cubic cesium potassium gadolinium iodide Cs2KGdI6 [Fm-3m] was studied in r2SCAN with spin–orbit coupling, where its spin magnetization equals 0.16 T.

Within r2SCAN with spin–orbit coupling, tetragonal Ni-Ru-Cu compound Ni2RuCu [P4/mmm] is found to have a spin magnetization of 0.23 T.

Within r2SCAN with spin–orbit coupling, Ti6Mn5Co [Immm] is found to have a spin magnetization of 0.27 T.

Within r2SCAN with spin–orbit coupling, trigonal lithium strontium chromium fluoride LiSrCrF6 [P312] is found to have a spin magnetization of 0.29 T.